AgPt2Se3 in P-3m1 by r2SCAN+rVV10 => κL along a at 300 K (BTE, r2SCAN) 3.32 W m-1 K-1, κph(300 K) parallel to b from the Peierls–Boltzmann equation at the r²SCAN level 3.32 W m-1 K-1, κL along c at 300 K (r2SCAN-BTE) 1.03 W m-1 K-1, mean free path above which phonons carry half of the heat at 300 K (Boltzmann transport, r²SCAN) 19.2 nm, κL (avg., isotopically pure, 300 K, r2SCAN-BTE) 2.62 W m-1 K-1, Γ_4ph/Γ_total of heat-carrying phonons at 300 K (r2SCAN, BTE) 14.7 %
Ba3AsP2 in P-62m by r2SCAN+rVV10 => κL along a at 300 K (BTE, r2SCAN) 1.91 W m-1 K-1, κph(300 K) parallel to b from the Peierls–Boltzmann equation at the r²SCAN level 1.91 W m-1 K-1, κL along c at 300 K (r2SCAN-BTE) 1.82 W m-1 K-1, mean free path above which phonons carry half of the heat at 300 K (Boltzmann transport, r²SCAN) 28.4 nm, κL (avg., isotopically pure, 300 K, r2SCAN-BTE) 1.88 W m-1 K-1, Γ_4ph/Γ_total of heat-carrying phonons at 300 K (r2SCAN, BTE) 7.9 %
AgZnGaS3 in Cm by r2SCAN => κL along a at 300 K (BTE, r2SCAN) 2.72 W m-1 K-1, κph(300 K) parallel to b from the Peierls–Boltzmann equation at the r²SCAN level 3.73 W m-1 K-1, κL along c at 300 K (r2SCAN-BTE) 2.77 W m-1 K-1, mean free path above which phonons carry half of the heat at 300 K (Boltzmann transport, r²SCAN) 94.4 nm, κL (avg., isotopically pure, 300 K, r2SCAN-BTE) 3.18 W m-1 K-1, Γ_4ph/Γ_total of heat-carrying phonons at 300 K (r2SCAN, BTE) 27.3 %
Sr2Bi2Te5 in P-3m1 by r2SCAN+rVV10 => κL along a at 300 K (BTE, r2SCAN) 2.14 W m-1 K-1, κph(300 K) parallel to b from the Peierls–Boltzmann equation at the r²SCAN level 2.14 W m-1 K-1, κL along c at 300 K (r2SCAN-BTE) 0.79 W m-1 K-1, mean free path above which phonons carry half of the heat at 300 K (Boltzmann transport, r²SCAN) 20.3 nm, κL (avg., isotopically pure, 300 K, r2SCAN-BTE) 1.70 W m-1 K-1, Γ_4ph/Γ_total of heat-carrying phonons at 300 K (r2SCAN, BTE) 8.6 %